Q: What does r2SCAN+rVV10 give for TiBrCl (space group P-3m1)?
A: The total magnetic moment is 0.00 μB per formula unit.

Task: estimate the DFT-r2SCAN result for SnTiMn2 (space group P4/mmm).
Answer: magnetic moment 5.05 μB per formula unit

Task: estimate the vdW-DF-cx result for ScPt2Ni (space group Cmmm).
Answer: total magnetization per formula unit 0.5 μB

Q: What does DFT-PBEsol give for Mn6NiAl (space group Pm-3) (remark: another spin order may be lower)?
A: The total spin moment per formula unit is 1.90 μB.